Calculated properties

Task: estimate the r²SCAN result for DyMg2In3 [P4/mmm].
Answer: conventional cell volume 141.9 Å³ and number of atoms in the cell 6

Q: What does r²SCAN give for Cu2NiO3 [Pmmn, orthorhombic]?
A: The conventional cell volume (Z = 2) is 116.9 Å³.

Task: estimate the PBEsol result for CaAg2SnS4 [I222, orthorhombic].
Answer: conventional cell volume 360.1 Å³ and number of atoms in the cell 16

Q: What does PBE+D3(BJ) give for BiVTe4 [Pmn21]?
A: The conventional cell volume is 342.7 Å³ and the number of formula units Z is 2.